DFT results

Crystal	Symmetry	Case	Functional	Result
Mg2C	Fm-3m	Li on Mg's site, in the growth that favours it most	r2SCAN with HSE06 band edges	formation energy in the 0 charge state with the Fermi level at the valence band maximum 1.26 eV; formation energy in the -1 charge state with the Fermi level at the valence band maximum 1.35 eV
Li6Os8Rh7	P-3m1	-	PBEsol	formation energy from the elements -0.05 eV per atom
ScInS2	R-3m	-	r2SCAN	formation energy from the elements -1.50 eV per atom
Ba2PtO4	I4/mmm	-	r2SCAN	bare plasma frequency ω_pl 2.86 eV; root-mean-square Fermi velocity 3.23 ×10⁵ m/s; bulk resistivity × electron mean free path 25.9 ×10⁻¹⁶ Ω m²; lowest plasma frequency ω_p 0.32 eV; highest plasma frequency ω_p in any direction 3.49 eV; resistivity–mean free path product along the best axis 17.5 ×10⁻¹⁶ Ω m²